Simulation summary

LaHfNi2Al4 (Amm2) by r2SCAN → electric field gradient (EFG) V_zz at lanthanum nuclei 5.41 ×10²¹ V/m², asymmetry parameter of the electric field gradient at La 0.38, La NQCC (absolute value) 26.9 MHz, La NQR frequency ν_NQR (highest line) 5.69 MHz, electric field gradient (EFG) V_zz at hafnium nuclei -21.8 ×10²¹ V/m², asymmetry parameter of the electric field gradient at Hf 0.37
SnTa2O6 (C2/c) by r2SCAN → electric field gradient (EFG) V_zz at tin nuclei -20.6 ×10²¹ V/m², asymmetry parameter of the electric field gradient at Sn 0.25, electric field gradient (EFG) V_zz at tantalum nuclei 10.6 ×10²¹ V/m², asymmetry parameter of the electric field gradient at Ta 0.41, Ta NQCC (absolute value) 809 MHz, Ta NQR frequency ν_NQR (highest line) 170 MHz
VRh2Ir8 (C2/m) by r2SCAN → electric field gradient (EFG) V_zz at vanadium nuclei 0.39 ×10²¹ V/m², asymmetry parameter of the electric field gradient at V 0.12, V NQCC (absolute value) 0.495 MHz, V NQR frequency ν_NQR (highest line) 0.106 MHz, electric field gradient (EFG) V_zz at rhodium nuclei 0.92 ×10²¹ V/m², asymmetry parameter of the electric field gradient at Rh 0.74
Ba2CoCuN (P4/mmm) by r2SCAN → electric field gradient (EFG) V_zz at barium nuclei -25.3 ×10²¹ V/m², asymmetry parameter of the electric field gradient at Ba 0.58, Ba NQCC (absolute value) 145 MHz, Ba NQR frequency ν_NQR (highest line) 76.2 MHz, electric field gradient (EFG) V_zz at cobalt nuclei -1.05 ×10²¹ V/m², asymmetry parameter of the electric field gradient at Co 0.00
MgCu5Au6 (Immm) by r2SCAN → electric field gradient (EFG) V_zz at magnesium nuclei -0.13 ×10²¹ V/m², Mg NQCC (absolute value) 0.647 MHz, Mg NQR frequency ν_NQR (highest line) 0.194 MHz
ZrNb2P (Cmcm) by r2SCAN → electric field gradient (EFG) V_zz at zirconium nuclei -4.15 ×10²¹ V/m², asymmetry parameter of the electric field gradient at Zr 0.91, Zr NQCC (absolute value) 17.7 MHz, Zr NQR frequency ν_NQR (highest line) 4.75 MHz, electric field gradient (EFG) V_zz at niobium nuclei 4.30 ×10²¹ V/m², asymmetry parameter of the electric field gradient at Nb 0.94
Y2NiPd (P21/m) by r2SCAN → electric field gradient (EFG) V_zz at nickel nuclei -2.46 ×10²¹ V/m², asymmetry parameter of the electric field gradient at Ni 0.85, Ni NQCC (absolute value) 9.65 MHz, Ni NQR frequency ν_NQR (highest line) 5.37 MHz, electric field gradient (EFG) V_zz at palladium nuclei -7.27 ×10²¹ V/m², asymmetry parameter of the electric field gradient at Pd 0.25
Li2CoMn(PO4)2 (P21/m) by r²SCAN+U → electric field gradient (EFG) V_zz at cobalt nuclei 8.93 ×10²¹ V/m², asymmetry parameter of the electric field gradient at Co 0.83, Co NQCC (absolute value) 90.7 MHz, Co NQR frequency ν_NQR (highest line) 18.0 MHz, electric field gradient (EFG) V_zz at manganese nuclei 3.20 ×10²¹ V/m², asymmetry parameter of the electric field gradient at Mn 0.37
Mn2FeGe (P4/mmm) by r2SCAN → electric field gradient (EFG) V_zz at manganese nuclei -5.18 ×10²¹ V/m², asymmetry parameter of the electric field gradient at Mn 0.17, Mn NQCC (absolute value) 41.3 MHz, Mn NQR frequency ν_NQR (highest line) 12.3 MHz, electric field gradient (EFG) V_zz at iron nuclei -4.75 ×10²¹ V/m², asymmetry parameter of the electric field gradient at Fe 0.35
Nb2CSb2 (R-3m) by r²SCAN+rVV10 → electric field gradient (EFG) V_zz at niobium nuclei -0.30 ×10²¹ V/m², asymmetry parameter of the electric field gradient at Nb 0.00, Nb NQCC (absolute value) 2.36 MHz, Nb NQR frequency ν_NQR (highest line) 0.393 MHz, electric field gradient (EFG) V_zz at carbon nuclei 0.00 ×10²¹ V/m², electric field gradient (EFG) V_zz at antimony nuclei -37.0 ×10²¹ V/m²
Mg2Pd2Sn (P4/mbm) by r2SCAN → electric field gradient (EFG) V_zz at magnesium nuclei 1.37 ×10²¹ V/m², asymmetry parameter of the electric field gradient at Mg 0.57, Mg NQCC (absolute value) 6.58 MHz, Mg NQR frequency ν_NQR (highest line) 1.87 MHz, electric field gradient (EFG) V_zz at palladium nuclei -2.56 ×10²¹ V/m², asymmetry parameter of the electric field gradient at Pd 0.06
Sr3LaSi8 (P-4m2) by r2SCAN → electric field gradient (EFG) V_zz at lanthanum nuclei -2.17 ×10²¹ V/m², asymmetry parameter of the electric field gradient at La 0.00, La NQCC (absolute value) 10.8 MHz, La NQR frequency ν_NQR (highest line) 2.32 MHz
Rb2Ag2PuSe4 (C2/m) by r²SCAN+rVV10 → electric field gradient (EFG) V_zz at rubidium nuclei -2.24 ×10²¹ V/m², asymmetry parameter of the electric field gradient at Rb 0.04, Rb NQCC (absolute value) 7.24 MHz, Rb NQR frequency ν_NQR (highest line) 3.62 MHz, electric field gradient (EFG) V_zz at silver nuclei 0.86 ×10²¹ V/m², asymmetry parameter of the electric field gradient at Ag 0.83
gadolinium tritelluride (GdTe3) (Cmcm) by r²SCAN+rVV10 → electric field gradient (EFG) V_zz at gadolinium nuclei 0.36 ×10²¹ V/m², asymmetry parameter of the electric field gradient at Gd 0.43, Gd NQCC (absolute value) 11.1 MHz, Gd NQR frequency ν_NQR (highest line) 5.74 MHz
Li3ScPu2Te6 (C2/m) by r²SCAN+rVV10 → electric field gradient (EFG) V_zz at scandium nuclei -0.44 ×10²¹ V/m², asymmetry parameter of the electric field gradient at Sc 0.04, Sc NQCC (absolute value) 2.32 MHz, Sc NQR frequency ν_NQR (highest line) 0.497 MHz
C19H18OS (P-1) by r²SCAN+rVV10 → electric field gradient (EFG) V_zz at oxygen nuclei 13.9 ×10²¹ V/m², asymmetry parameter of the electric field gradient at O 0.20, O NQCC (absolute value) 8.61 MHz, O NQR frequency ν_NQR (highest line) 2.56 MHz, electric field gradient (EFG) V_zz at sulfur nuclei -24.6 ×10²¹ V/m², asymmetry parameter of the electric field gradient at S 0.73